Computed values

1. Br2 Co15 Th2 [P$\bar{3}$, trigonal]: r2SCAN (remark: the magnetic order is undecided) magnetic moment 26.2 μB per formula unit
2. As2 Co1 Ni1 S2 [P2$_{1}$, monoclinic]: r2SCAN net moment 1.00 μB/formula unit
3. Cl3 Sc1 Y1 [C2/m, monoclinic]: r2SCAN+rVV10 net magnetic moment 0.00 μB per formula unit
4. ErInCu4 [F-43m]: r2SCAN (remark: another spin order may be lower) net magnetic moment 2.97 μB per formula unit
5. L21 Ni$_{2}$MnGa: PBE magnetic moment 4.08 μB per formula unit
6. Bi3 Ca1 Mg5 [P$\bar{3}$m1, trigonal]: r2SCAN net magnetisation per formula unit 0.00 μB
7. KAlTiO4 [R3]: r2SCANh total spin moment per formula unit 0.00 μB
8. PdF$_{2}$ (palladium difluoride) [Pbca, orthorhombic]: r2SCAN net moment 0.00 μB/formula unit